DFT results

1. TaTeSe (P63mc, hexagonal): rev-vdW-DF2 (remark: the magnetic order is undecided) total magnetization per formula unit 0.32 μB